Computed values

With r²SCAN, we obtain for cerium monosulfide (CeS) [No. 225] a unit cell volume (Z = 4) of 183.9 Å³ and a volume per atom of 22.98 Å³.

With r²SCAN+rVV10, we obtain for KAu3SeS [P3m1] a unit cell volume of 156.9 Å³ and a number of atoms in the cell of 6.

With HISS, we obtain for TiVMo2N2 [No. 38] a unit cell volume of 137.2 Å³ and a number of formula units Z of 2.

With r²SCAN+rVV10, we obtain for Cs2AgYCl6 [Fm-3m] a unit cell volume (Z = 4) of 1199 Å³.